According to GGA-PBEsol, YSc$_3$In$_2$P$_2$N$_4$ (space group #12) has a volume of the unit cell of 356.5 Å³ and a number of atoms in the cell of 24. According to r2SCAN meta-GGA, SnGe$_2$Si$_3$C$_2$ (space group #6) has a unit cell volume of 139.7 Å³ and a number of formula units Z of 1. At the GGA-PBEsol level, Co$_2$Si$_3$Ge (space group #224) shows a conventional cell volume (12 atoms) of 155.3 Å³. At the rVV10 level, GaAlNSb (space group R3m) shows a unit cell volume (hexagonal axes, 12 atoms) of 235.9 Å³ and a volume per atom of 19.66 Å³. According to r2SCAN+rVV10, C22H24Cd2N10O12S2 (space group P-1) has a unit-cell volume of 754.6 Å³ and a number of formula units Z of 1. According to PET-OMAD-S+D3(BJ) (machine-learned potential), Sb4Te4Se3S (space group P1) has a unit-cell volume of 313.9 Å³ and a number of formula units Z of 1. According to r2SCAN+rVV10, mercury(I) tungstate (space group #15) has a unit cell volume (Z = 4) of 446.0 Å³. According to GGA-PBEsol, Pb$_7$Sn$_3$ (space group #12) has a conventional cell volume (Z = 2) of 580.3 Å³ and a volume per atom of 29.02 Å³. According to DFT-LDA, InAlSb2 (space group P-4m2) has a unit cell volume (8 atoms) of 247.5 Å³. According to r2SCAN meta-GGA, K$_4$Cd$_2$SnGe (space group #38) has a unit-cell volume (16 atoms) of 572.5 Å³. At the r2SCAN meta-GGA level, YFeGa (space group #129) shows a unit cell volume (Z = 2) of 113.7 Å³ and a volume per atom of 18.94 Å³. At the HSE06 hybrid DFT level, CePdBi (space group #194) shows a unit cell volume (Z = 2) of 155.4 Å³. At the r2SCAN+rVV10 level, BiAlO$_4$ (space group #109) shows a volume of the unit cell (Z = 4) of 267.6 Å³ and a volume per atom of 11.15 Å³. At the r2SCAN meta-GGA level, FeCo3P4 (space group Pmc21) shows a unit cell volume (Z = 2) of 179.4 Å³ and a volume per atom of 11.21 Å³. At the MACE-MPA-0 (machine-learned potential) level, NaAg$_3$TiS$_4$ (space group #215) shows a volume of the unit cell (Z = 1) of 226.8 Å³. According to PET-OMAD-S (machine-learned potential), NaBeP (space group P-6m2) has a volume of the conventional unit cell (3 atoms) of 51.45 Å³.